First-principles data

Formula  Symmetry  Theory  Result
Mn₄SnTe₂  I4/mmm  r²SCAN+rVV10  cell volume 359.2 Å³; number of atoms in the cell 14
ilmenite-type LiO₃Ta  -  MACE-MPA-0 (machine-learned potential)  cell volume V (hexagonal axes) 347.8 Å³; number of formula units Z 6
Bi₂S₄Sn₃Te₂  R3̄m  r²SCAN+rVV10  unit cell volume (hexagonal axes, Z = 3) 912.4 Å³
Mg₃Mo₂O₉  Pnma  HSEsol  unit cell volume 778.4 Å³; number of atoms in the cell 56
GeIn₂S  I4̄2d  PBEsol  cell volume V (Z = 4) 439.3 Å³; volume per atom 27.45 Å³
Os₂Si₂U  I4/mmm  r2SCAN  conventional cell volume (10 atoms) 166.7 Å³; volume per atom 16.67 Å³
CaCl₂  R3̄m  r²SCAN+D4  conventional cell volume (hexagonal axes, 9 atoms) 247.7 Å³
Hf₂O₈TiW  Immm  PBEsol  unit cell volume (24 atoms) 280.5 Å³